DFT results

MACE-MPA-0 (machine-learned potential) run on MgLu4Pd2Zn intermetallic (R-3m) finished: volume of the conventional unit cell (hexagonal axes) = 522.0 Å³, number of formula units Z = 3, volume per atom = 21.75 Å³